Calculated properties

Within MACE-MPA-0 (machine-learned potential), Mo₂IrCo (P4/mmm, no. 123) is found to have an elastic constant C44 of 172.3 GPa, a Poisson's ratio (Hill average) of 0.297, a longitudinal speed of sound in a polycrystal of 6.044 km/s, a transverse speed of sound in a polycrystal of 3.245 km/s and an elastic Debye temperature of 447.3 K.
A sheet of PtPdTe3Se (P3m1) (2 layers) was studied in MS-B86bl, where its density of states within about 0.2 eV of the Fermi level equals 0.466 states/eV per atom.
Within HSE06 hybrid DFT, the P vacancy in Li₃P₇ (P2₁2₁2₁, no. 19) (site 4a: 0.03 0.94 0.57) (remark: further charges may be stable) is found to have a transition level above valence band (-2/-3) of 2.11 eV and a transition level below conduction band (-2/-3) of 0.43 eV.
BaCaP (P4/nmm) was studied in mBEEF, where its energy of formation equals -0.87 eV per atom.
Within r2SCAN meta-GGA, NaBa₃TaO₆ (R3̄c, no. 167) is found to have a lattice constant a of 10.30 Å and a lattice constant c of 11.94 Å.
N-type conduction in BaSr₂Sc₂O₆ (I4/mmm, no. 139) was studied in HSE06+SOC, where its Seebeck coefficient at 300 K (doping 1e+18 per cm³) equals -540 μV/K, its Seebeck coefficient at 300 K (doping 1e+19 per cm³) equals -342 μV/K, its Seebeck coefficient at 300 K (doping 1e+20 per cm³) equals -146 μV/K and its Seebeck coefficient at 300 K (doping 1e+21 per cm³) equals -20 μV/K.
Na₄Tb₃PuS₈ (R3̄m, no. 166) was studied in r2SCAN meta-GGA, where its net moment without 4f moments equals 0.00 μB per formula unit.
Within r2SCAN+rVV10, La4BiAs2P (P2/m) is found to have a reflectance (450 nm) of 37 %, a reflectance (550 nm) of 30 %, a reflectance (633 nm) of 33 % and a reflectance (650 nm) of 34 %.
Within r2SCAN+U+rVV10, WMo₂Cl₁₂ (P3̄1m, no. 162) is found to have a mean electron mass of 2.20 electron masses.
Within r2SCAN meta-GGA, La₂Ni₃GaSn₄ (P4̄m2, no. 115) is found to have an interband ε2 (0.5 eV) of 48, an interband ε2 (0.75 eV) of 31, an interband ε2 (1 eV) of 24, an interband ε2 (1.25 eV) of 21, an interband ε2 (1.5 eV) of 20 and an interband ε2 (2 eV) of 16.
Within r2SCAN meta-GGA, NaLiY₂S₄ (Imma, no. 74) is found to have an energy above hull of 10 meV/atom, a cohesive energy of 4.96 eV/atom and a density of 3.22 g/cm³.
Within DFT (PBEsol), Li2Tl2STe2Se (C2) is found to have a bulk modulus of 29 GPa.
Within r2SCAN meta-GGA, pyrochlore Y₂Hf₂O₇ (Fd3̄m, no. 227) is found to have a vibrational free energy (50 K) of 60 meV/atom, a vibrational free energy (100 K) of 58 meV/atom, a vibrational free energy (200 K) of 46 meV/atom, a vibrational free energy (298 K) of 27 meV/atom, a vibrational free energy (600 K) of -70 meV/atom and a vibrational free energy (1000 K) of -255 meV/atom.
Within HSEsol, Ta₂Sn (I4/mmm, no. 139) is found to have a density of states within about 0.2 eV of the Fermi level of 0.316 states/eV per atom and a mean Fermi velocity of 6.459 10⁵ m/s.
C₁₅H₁₀Br₂N₂O₂ (P1̄, no. 2) was studied in r2SCAN+rVV10 shifted to the HSE06 gap, where its onset of direct absorption at 1 per μm equals 2.84 eV, its calculated onset above band gap equals 0.01 eV, its onset of direct absorption at 10 per μm equals 3.07 eV, its direct absorption at 589 nm equals 0.00 per μm and its efficiency of an ideal solar cell 0.5 μm thick by direct absorption equals 5.9 %.
KCu₂Sc₃Se₆ (C2/m, no. 12) was studied in r2SCAN meta-GGA, where its hole mass (along b) equals 0.22 m_e, its hole mass (at 20° from [10−1]) equals 0.83 m_e and its hole mass (at 10° from [101]) equals 2.2 m_e.
A (1 1 2)-oriented surface of Sr₃AlO₄F (I4/mcm, no. 140) (terminated by half a layer of Sr₄O₂ over 2 O, from the bulk band edges) was studied in r2SCAN meta-GGA, where its surface ionization energy equals 2.98 eV.
Within r2SCAN+rVV10, a cubic SiC₂N₄ (100)/monoclinic yttrium tantalate (111̄) stack is found to have a shortest distance across of 1.62 Å.
Zn8In7BiP8S8 (R3m) was studied in B3LYP, where its volume equals 24.5 Å³ per atom.
Within GFN1-xTB (tight binding), B₂NP (Pmc2₁, no. 26) (-1.2% (100) biaxial strain) is found to have a calculated band gap of 2.63 eV.
Within r2SCAN with HSE06 band edges, the Bi vacancy in Sr₂BiV₃O₁₁ (P1̄, no. 2) (at the chemical potential limit most favorable to the defect) is found to have a formation energy with Fermi level in mid gap of 2.55 eV.
A (1 3 0)-oriented surface of Hf₄GaN₂ (Cmcm, no. 63) was studied in r2SCAN meta-GGA, where its work function equals 3.75 eV.
K7TaO6 (R3) was studied in HSE06+BSE, where its binding energy of the lowest direct exciton equals 0.749 eV and its refractive index at 589 nm with excitons equals 1.921.
Within rVV10, TiNBr (R-3m) (-2% uniaxial strain along [11-20]) is found to have a lowest optical phonon at the zone centre (negative if imaginary) of 76.31 cm⁻¹.